According to DFT-PBEsol, WNiB (Cmcm, #63) has a bulk modulus of 310 GPa.